Crystal & Symmetry & Method & Remark & Energy of mixing from Bi2Se3 and Sb2Se3 in the R-3m structure [meV/atom] \\
\hline
Bi$_2$Sb$_4$Se$_9$ & P$\bar{1}$ & TM & doubtful: it includes the strain energy of another functional's geometry & -1.108 \\